Simulation summary

According to r2SCAN meta-GGA, melt-quenched amorphous Mo0.68Ni0.18P0.14 (remark: a learned potential made the glass) has an isochoric specific heat capacity from harmonic phonons at 100 K of 0.177 J/(g K), an isochoric specific heat capacity from harmonic phonons at 150 K of 0.232 J/(g K), an isochoric specific heat capacity from harmonic phonons at 200 K of 0.261 J/(g K), an isochoric specific heat capacity from harmonic phonons at 250 K of 0.277 J/(g K), an isochoric specific heat capacity from harmonic phonons at 300 K of 0.286 J/(g K) and an isochoric specific heat capacity from harmonic phonons at 400 K of 0.297 J/(g K).